First-principles data

Sr2Ag4Ga3Sn (P-4m2)
functional: r2SCAN
shear modulus G: 22.5 GPa
Young's modulus (Y): 60.1 GPa
Poisson's ratio: 0.34
theoretical density: 6.84 g cm⁻³
K: 59.9 GPa
universal anisotropy: 0.51

Ti2Ni3Zn2 (R-3m, #166)
functional: r2SCAN
titanium electric field gradient (V_zz): 5.73 ×10²¹ V/m²
asymmetry parameter of the electric field gradient at Ti: 0.00
unsigned quadrupole coupling constant (QCC) of Ti: 34.2 MHz
position of the highest-frequency peak in the titanium NQR spectrum: 7.34 MHz
zinc electric field gradient (V_zz): -3.99 ×10²¹ V/m²
asymmetry parameter of the electric field gradient at Zn: 0.00